At the LDA level, rock-salt BaTe (Fm-3m) (-1.5% biaxial strain in the (001) plane) shows an E_strained − E_unstrained of 6.239 meV/atom and a half-trace of the in-plane stress tensor (compression negative) of -1.728 GPa.
According to PBEsol, In2BiSbS6 (#31) (-0.75% biaxial strain in the (100) plane) has an E_strained − E_unstrained of 0.561 meV/atom and a half-trace of the in-plane stress tensor (compression negative) of -0.521 GPa.
At the LDA level, zincblende cadmium selenide (#216) (-2% biaxial strain in the (110) plane) shows an E_strained − E_unstrained of 5.559 meV/atom and a half-trace of the in-plane stress tensor (compression negative) of -1.603 GPa.
According to PET-OMAD-S (machine-learned potential), the scandium indium aluminum nitride Sc2InAlN4 (#10) (+1.2% uniaxial strain along [100]) has an E_strained − E_unstrained of 1.387 meV/atom and a σ (uniaxial, tension positive) of 3.431 GPa.
According to SevenNet-l3i5 (machine-learned potential), HfZr2TiO8 (I-42m) (+2% biaxial strain in the (001) plane) has an E_strained − E_unstrained of 12.46 meV/atom and a half-trace of the in-plane stress tensor (compression negative) of 8.687 GPa.
At the PBEsol level, InAl3PSb3 (#160) (-1% uniaxial strain along [11-20]) shows an E_strained − E_unstrained of 0.708 meV/atom and a σ (uniaxial, tension positive) of -0.809 GPa.
At the PET-OMAD-S (machine-learned potential) level, the indium gallium phosphide In2Ga5P7 (#160) (+1.5% uniaxial strain along [0001]) shows an E_strained − E_unstrained of 1.910 meV/atom and a σ (uniaxial, tension positive) of 1.919 GPa.
At the SevenNet-0 (machine-learned potential) level, HfSc3Ta4Ga4 intermetallic (#107) (-4.5% uniaxial strain along [100], other dimensions held) shows an E_strained − E_unstrained of 13.04 meV/atom and a σ (uniaxial, tension positive) of -5.438 GPa.
According to PET-OMat-S (machine-learned potential), the molybdenum cobalt nickel silicide MoCoNi2Si5 (#44) (+2% biaxial strain in the (100) plane, other dimensions held) has an E_strained − E_unstrained of 11.37 meV/atom and a half-trace of the in-plane stress tensor (compression negative) of 6.431 GPa.
According to optB86b-vdW, Be2SnSiP4 (#82) (+2% biaxial strain in the (001) plane) has an E_strained − E_unstrained of 6.664 meV/atom and a half-trace of the in-plane stress tensor (compression negative) of 2.865 GPa.
According to SCAN, the hafnium platinum silicide HfPtSi (#216) (+2% uniaxial strain along [001]) has an E_strained − E_unstrained of 3.761 meV/atom and a σ (uniaxial, tension positive) of 3.341 GPa.
At the PET-MAD-S 1.6 (machine-learned potential) level, the vanadium nickel arsenide VNiAs (#62) (+2% uniaxial strain along [100]) shows an E_strained − E_unstrained of 2.398 meV/atom and a σ (uniaxial, tension positive) of 3.125 GPa.